First-principles data

According to DFT-r2SCAN, Ni2Rh2Ir5 (C2/m) has a unit cell volume of 241.7 Å³ and a number of atoms in the cell of 18.
At the DFT-HSE06 level, Ge5Te6 (R-3) shows a volume of the conventional unit cell (hexagonal axes) of 1038 Å³ and a number of atoms in the cell of 33.